First-principles data

[r²SCAN with spin–orbit coupling] Sr3Ta6Si4O26 [No. 189], conduction electrons: maximum power factor per unit relaxation time (PF/τ) at 300 K = 15 ×10¹⁰ W/(m K² s), maximum power factor per unit relaxation time (PF/τ) at 600 K = 24 ×10¹⁰ W/(m K² s), maximum power factor per unit relaxation time (PF/τ) at 900 K = 36 ×10¹⁰ W/(m K² s)
[r²SCAN with spin–orbit coupling] AgHg2InS4 [No. 121], holes (remark: The undoped crystal's own electrons and holes change the coefficient by 10 μV/K or more up to 10¹⁹ per cm³ at 600 K and up to 10²⁰ at 900 K, and the second set's often at heavier doping and lower temperature too. Those values, of which some even have their sign reversed, hang on the gap, and on giving electrons and holes the same relaxation time. r2SCAN usually makes a gap too narrow. HSE06 gives these bands a gap of 0.90 eV): (S²σ/τ)_max at T = 300 K subject to abs(S) ≥ 100 μV/K = 11 ×10¹⁰ W/(m K² s)
[r²SCAN with spin–orbit coupling] vanadium(III) nitride (VN) [No. 109], conduction electrons (remark: The undoped crystal's own electrons and holes change the coefficient by 10 μV/K or more up to 10¹⁹ per cm³ at 300 K, up to 10²⁰ at 600 K and up to 10²¹ at 900 K, and the second set's often at heavier doping and lower temperature too. Those values, of which some even have their sign reversed, hang on the gap, and on giving electrons and holes the same relaxation time. r2SCAN usually makes a gap too narrow. HSE06 gives these bands a gap of 0.34 eV): maximum power factor per unit relaxation time (PF/τ) at 300 K = 37 ×10¹⁰ W/(m K² s), maximum power factor per unit relaxation time (PF/τ) at 600 K = 91 ×10¹⁰ W/(m K² s), maximum power factor per unit relaxation time (PF/τ) at 900 K = 110 ×10¹⁰ W/(m K² s)
[HSE06 with spin–orbit coupling] SrZnAsF [No. 129], conduction electrons: maximum power factor per unit relaxation time (PF/τ) at 300 K = 4.1 ×10¹⁰ W/(m K² s), maximum power factor per unit relaxation time (PF/τ) at 600 K = 10 ×10¹⁰ W/(m K² s), maximum power factor per unit relaxation time (PF/τ) at 900 K = 23 ×10¹⁰ W/(m K² s)
[r²SCAN with spin–orbit coupling] WMoS4 [Cmm2], holes (remark: The undoped crystal's own electrons and holes change the coefficient by 10 μV/K or more up to 10¹⁸ per cm³ at 900 K, and the second set's often at heavier doping and lower temperature too. Those values hang on the gap, and on giving electrons and holes the same relaxation time. r2SCAN usually makes a gap too narrow. HSE06 gives these bands a gap of 1.49 eV): maximum power factor per unit relaxation time (PF/τ) at 300 K = 3.7 ×10¹⁰ W/(m K² s), maximum power factor per unit relaxation time (PF/τ) at 600 K = 10 ×10¹⁰ W/(m K² s), maximum power factor per unit relaxation time (PF/τ) at 900 K = 23 ×10¹⁰ W/(m K² s)
[HSE06 with spin–orbit coupling] antifluorite Mg2Ge [Fm-3m], electrons: maximum power factor per unit relaxation time (PF/τ) at 300 K = 7.6 ×10¹⁰ W/(m K² s), maximum power factor per unit relaxation time (PF/τ) at 600 K = 32 ×10¹⁰ W/(m K² s), maximum power factor per unit relaxation time (PF/τ) at 900 K = 70 ×10¹⁰ W/(m K² s)
[r²SCAN with spin–orbit coupling] Cd4SiS6 [No. 9], holes: maximum power factor per unit relaxation time (PF/τ) at 300 K = 9.9 ×10¹⁰ W/(m K² s), maximum power factor per unit relaxation time (PF/τ) at 600 K = 25 ×10¹⁰ W/(m K² s), maximum power factor per unit relaxation time (PF/τ) at 900 K = 34 ×10¹⁰ W/(m K² s)
[r²SCAN with spin–orbit coupling] PtP2O6 [No. 53], holes (remark: The holes are so heavy that they may hop rather than move in bands, which the calculation assumes): maximum power factor per unit relaxation time (PF/τ) at 300 K = 13 ×10¹⁰ W/(m K² s), maximum power factor per unit relaxation time (PF/τ) at 600 K = 14 ×10¹⁰ W/(m K² s), maximum power factor per unit relaxation time (PF/τ) at 900 K = 13 ×10¹⁰ W/(m K² s)